First-principles data

| Crystal | Space group | System | measured | Functional | Remark | Result |
|---|---|---|---|---|---|---|
| NbV2O6 | P1 | - | - | r2SCAN+U | - | volume 11.4 Å³/atom |
| Sc6RhIn5 | Cmmm, No. 65 | - | - | r²SCAN | - | formation energy per atom -0.57 eV/atom |
| Ba3Ge2N2 | P21/m, No. 11 | free holes | - | r2SCAN + SOC | The undoped crystal's own electrons and holes change the coefficient by 10 μV/K or more up to 10²¹ per cm³ at 300 K, up to 10²¹ at 600 K and up to 10²¹ at 900 K, and the second set's often at heavier doping and lower temperature too. Those values, of which some even have their sign reversed, hang on the overlap, and on giving electrons and holes the same relaxation time. r2SCAN can close a real gap. HSE06 gives these bands no gap | 300 K Seebeck coefficient when doped to 1e+18 carriers per cubic centimeter -6 μV K⁻¹; 300 K Seebeck coefficient when doped to 1e+19 carriers per cubic centimeter -6 μV K⁻¹; 300 K Seebeck coefficient when doped to 1e+20 carriers per cubic centimeter -7 μV K⁻¹; 300 K Seebeck coefficient when doped to 1e+21 carriers per cubic centimeter -11 μV K⁻¹ |
| double perovskite Sr2CdTeO6 | - | V_Sr migration, ion charge: 2, path: the easiest that leads in all three directions | - | r2SCAN on a learned potential's paths | - | energy barrier for 3D migration 2.67 eV |
| Mn3Sn5Br16 | Cm, No. 8 | - | - | r2SCAN+U+rVV10 | - | volume 32.3 Å³/atom |
| FeAu | P4/mmm, No. 123 | - | - | r2SCAN + SOC | - | m_orb(Au) for M ∥ c 0.027 μB |
| MgZnSe2 | Pmc21 | P substituting for Se (site 2 of 2), 1 in 16 | - | HSE06 | - | calculated largest energy gap near the Fermi level 1.689 eV; calculated energy gap between occupied and unoccupied states 0.997 eV; total magnetization of the cell 1 μB; max. atomic spin moment ms 0.402 μB |
| Pb2ZrTiO6 | P4mm, No. 99 | - | PbZr0.5Ti0.5O3 (alloy): bulk modulus = 76 GPa (ceramic, sample possibly porous) | r²SCAN | - | slope of ω(P) for the highest-energy phonon 6.2 cm-1/GPa; Grüneisen parameter of the highest-frequency mode 0.77; elastic bulk modulus 96 GPa |
| RbK2Cu3P2 | R-3m | - | - | HSE06 | - | calculated energy band gap 2.11 eV |
| LaPdZn2Al | Imm2, No. 44 | - | - | r²SCAN | - | occupation n_3d per Zn atom 9.9; band center ε_3d − EF of occupied Zn states -7.35 eV; occupation n_3p per Al atom 2.7; band center ε_3p − EF of occupied Al states -2.65 eV |
| TaVIrCo2 | Cmmm, No. 65 | - | - | PET-OMat-S (machine-learned potential) | - | K0 237 GPa |
| C18H30Cl2O2P2PtS2 | P-1 | - | - | HSE06 | - | calculated minimum direct band gap 3.90 eV; bandgap calculated with spin–orbit coupling (SOC) 3.86 eV; calculated Eg^dir (with SOC) 3.94 eV |
| melt-quenched amorphous (SiO2)0.822(Li2O)0.111(CaO)0.067 | - | - | - | r2SCAN+rVV10 | a learned potential made the glass | optical dielectric constant 2.27; εs 5.28 |
| Hf2SnC | R3m, No. 160 | - | - | r²SCAN | - | lowest zone-center optical phonon frequency (negative if imaginary) 80.34 cm^-1 |
| Sc3ZrIr4 | R-3m, No. 166 | - | - | r²SCAN | - | electric field gradient Vzz at Zr -0.15 ×10²¹ V/m²; η of the EFG at Zr 0.00; absolute value of the nuclear quadrupole coupling constant of zirconium 0.626 MHz; highest nuclear quadrupole resonance frequency of zirconium 0.188 MHz |
| SnTa3S6 | P63/mcm, No. 193 | - | - | HSE06 + SOC | - | Seebeck coefficient S (undoped, DOS scattering, 300 K) 0 μV K⁻¹; Seebeck coefficient S (undoped, DOS scattering, 600 K) -2 μV K⁻¹; Seebeck coefficient S (undoped, DOS scattering, 900 K) -4 μV K⁻¹ |